First-principles data

Crystal; Space group; Functional; Result
RbCa2Br5; Immm; r2SCAN+rVV10; unit cell volume (16 atoms) 499.0 Å³
CuPd2VS4; P-42m; r²SCAN; "unit cell volume 172.6 Å³; number of atoms in the cell 8"
RuIr; P-3m1; MACE-MPA-0 (machine-learned potential); unit cell volume (Z = 2) 56.53 Å³
FePtMn6; P-6m2; PET-OMat-S (machine-learned potential); unit cell volume (8 atoms) 91.75 Å³